Computed values

Q: What does DFT (r2SCAN) give for PdPt7Bi2Sb2 (space group #139)?
A: The Fermi-level density of states g(E_F) in the presence of SOC is 0.57 per eV per atom.

Q: What does DFT (r2SCAN) give for HfCoRu2B (space group #123)?
A: The Fermi-level density of states g(E_F) in the presence of SOC is 0.41 per eV per atom and the spin-orbit-corrected cohesive energy E_coh is 6.29 eV/atom.

Q: What does r2SCAN+rVV10 give for MnTa3Se8 (space group #44)?
A: The Fermi-level density of states g(E_F) in the presence of SOC is 0.37 per eV per atom.

Task: estimate the DFT (r2SCAN) result for HfZrIr4Zn2 (space group P4/mmm).
Answer: Fermi-level density of states g(E_F) in the presence of SOC 0.08 per eV per atom and spin-orbit-corrected cohesive energy E_coh 5.77 eV/atom